DFT results

Crystal & Symmetry & System & Functional & Remark & Result & experiment \\
\hline
Bi2O3 & I213 & - & HSE06 hybrid DFT & - & calculated band gap 3.25 eV & Bi2O3 (α, monoclinic, P21/c): band gap 2.8 eV \\
alpha-Mg3Sb2 & - & - & r²SCAN0 & - & calculated band gap 1.48 eV & band gap 0.8 eV \\
SrYCuTe3 & Cmcm, No. 63 & negative charge carriers (e⁻) & r²SCAN with spin–orbit coupling & The undoped crystal's own electrons and holes change the coefficient by 10 μV/K or more up to 10¹⁹ per cm³ at 900 K, and the second set's often at heavier doping and lower temperature too. Those values hang on the gap, and on giving electrons and holes the same relaxation time. r2SCAN usually makes a gap too narrow. HSE06 gives these bands a gap of 0.97 eV & Seebeck coefficient at 900 K (doping 1e+18 per cm³) -238 μV/K; Seebeck coefficient at 900 K (doping 1e+19 per cm³) -374 μV/K; Seebeck coefficient at 900 K (doping 1e+20 per cm³) -197 μV/K; Seebeck coefficient at 900 K (doping 1e+21 per cm³) -66 μV/K & - \\
SrS(100)/PbS(100) heterojunction & - & - & r²SCAN+rVV10 with HSE06 band edges & - & valence offset (film less substrate) -1.70 eV & - \\